HgBe$_{2}$STe$_{2}$ in P3m1, #156 was studied in GGA-PBEsol, where its cell volume (Z = 1) equals 138.2 Å³.

Within PET-MAD-S 1.6 (machine-learned potential), CsHgAlF$_{6}$ in P312, #149 is found to have a cell volume of 172.3 Å³ and a number of atoms in the cell of 9.

Within MACE-MPA-0 (machine-learned potential), Ga$_{7}$InP$_{8}$ in P3m1, #156 is found to have a unit cell volume of 347.1 Å³ and a number of formula units Z of 1.

Within GGA-PBE, PbSi$_{3}$C$_{2}$Ge$_{2}$ in P3m1, #156 is found to have a volume of the unit cell (Z = 1) of 132.8 Å³ and a volume per atom of 16.60 Å³.

Within r²SCAN, Au$_{2}$Cu$_{3}$ in I4/mmm, #139 is found to have a unit-cell volume of 139.1 Å³ and a number of formula units Z of 2.

Within MACE-MPA-0 (machine-learned potential), CoNi$_{2}$Al$_{2}$ in I4/mmm, #139 is found to have a cell volume of 115.9 Å³, a number of atoms in the cell of 10 and a volume per atom of 11.59 Å³.

Within MACE-MPA-0 (machine-learned potential), Ti5Ni6Al in Immm is found to have a conventional cell volume of 323.6 Å³ and a number of formula units Z of 2.

Within SevenNet-l3i5 (machine-learned potential), Ru5Ni in P-3m1 is found to have a cell volume (12 atoms) of 164.9 Å³ and a volume per atom of 13.74 Å³.

RuAl$_{2}$B$_{2}$ in P4/mbm, #127 was studied in HSE, where its cell volume (10 atoms) equals 102.3 Å³.

SrZnAl$_{2}$S$_{5}$ in P2$_{1}$2$_{1}$2$_{1}$, #19 was studied in r²SCAN, where its unit cell volume (36 atoms) equals 822.2 Å³.

InGa$_{2}$Al$_{3}$As$_{6}$ in Cm, #8 was studied in GFN1-xTB (tight binding), where its volume of the unit cell (24 atoms) equals 549.3 Å³.

Within PET-MAD-S 1.6+D3(BJ) (machine-learned potential), Be$_{3}$Zn$_{4}$S$_{5}$Se$_{2}$ in R3m, #160 is found to have a volume of the unit cell (hexagonal axes) of 751.2 Å³, a number of atoms in the cell of 42 and a volume per atom of 17.89 Å³.